{"compound": "Mg2(SeO3)F2", "space_group": "Pnma", "system": "at 600 K", "method": "r2SCAN meta-GGA", "lattice thermal conductivity [W/m·K]": 3.5, "isotope-pure lattice thermal conductivity (LTC) [W/m·K]": 3.5, "lattice thermal conductivity including grain-boundary scattering (100 nm grains) [W/m·K]": 2.9, "lattice contribution to the thermal diffusivity [mm²/s]": 1.1, "volumetric heat capacity at constant volume [MJ/(m³ K)]": 3.27, "specific-heat-weighted anharmonic phonon linewidth in percent of frequency": 3.5}
{"compound": "Y2GeO4(CO3)", "space_group": "P-1", "system": "at 300 K", "method": "r2SCAN meta-GGA", "lattice thermal conductivity [W/m·K]": 3.5, "isotope-pure lattice thermal conductivity (LTC) [W/m·K]": 3.6, "lattice thermal conductivity including grain-boundary scattering (100 nm grains) [W/m·K]": 2.7, "lattice contribution to the thermal diffusivity [mm²/s]": 1.5, "volumetric heat capacity at constant volume [MJ/(m³ K)]": 2.40, "specific-heat-weighted anharmonic phonon linewidth in percent of frequency": 2.0}
{"compound": "ZnInAlTe₂Se₂", "space_group": "P1", "system": "absolute temperature 300 K", "method": "r2SCAN+rVV10", "lattice thermal conductivity [W/m·K]": 5.2, "isotope-pure lattice thermal conductivity (LTC) [W/m·K]": 5.3, "lattice thermal conductivity including grain-boundary scattering (100 nm grains) [W/m·K]": 2.7, "lattice contribution to the thermal diffusivity [mm²/s]": 3.8, "volumetric heat capacity at constant volume [MJ/(m³ K)]": 1.37, "specific-heat-weighted anharmonic phonon linewidth in percent of frequency": 0.95}
{"compound": "trirutile Cr₂WO₆", "system": "absolute temperature 600 K", "method": "r2SCAN+U", "phononic part of the thermal conductivity for heat flow along the crystallographic a axis [W/m·K]": 11, "lattice contribution to the b-axis thermal conductivity [W/m·K]": 11, "κL along c [W/m·K]": 12}
{"compound": "Sr(VO)₂(PO₄)₂", "space_group": "Fdd2", "system": "absolute temperature 600 K", "method": "r2SCAN+U", "phononic part of the thermal conductivity for heat flow along the crystallographic a axis [W/m·K]": 2.3, "lattice contribution to the b-axis thermal conductivity [W/m·K]": 2.1, "κL along c [W/m·K]": 3.0}
{"compound": "YAl₃O₆", "space_group": "C2/c", "system": "absolute temperature 600 K", "method": "r2SCAN meta-GGA", "phononic part of the thermal conductivity for heat flow along the crystallographic a axis [W/m·K]": 4.2, "lattice contribution to the b-axis thermal conductivity [W/m·K]": 4.0, "κL along c [W/m·K]": 5.2}
{"compound": "Ni(VO)2(PO4)2", "space_group": "P21/c", "system": "at 600 K", "method": "r2SCAN+U", "lattice thermal conductivity [W/m·K]": 3.1, "isotope-pure lattice thermal conductivity (LTC) [W/m·K]": 3.1, "lattice thermal conductivity including grain-boundary scattering (100 nm grains) [W/m·K]": 2.6, "lattice contribution to the thermal diffusivity [mm²/s]": 0.98, "volumetric heat capacity at constant volume [MJ/(m³ K)]": 3.19, "specific-heat-weighted anharmonic phonon linewidth in percent of frequency": 3.3}
{"compound": "La₂ZrS₅", "space_group": "Pnma", "system": "absolute temperature 600 K", "method": "r2SCAN meta-GGA", "phononic part of the thermal conductivity for heat flow along the crystallographic a axis [W/m·K]": 0.96, "lattice contribution to the b-axis thermal conductivity [W/m·K]": 1.5, "κL along c [W/m·K]": 1.2}